DFT results

With hybrid DFT (HSE06), we obtain for Na<sub>2</sub>Mn<sub>3</sub>I<sub>2</sub>Cl<sub>6</sub> (R-3m, #166) a sizes of the largest moments within atomic spheres (Mn) of 4.52 μB.